Calculated properties

Task: estimate the r2SCAN+rVV10 result for Cs2SiTe4 [C2/m].
Answer: energy of formation -0.75 eV per atom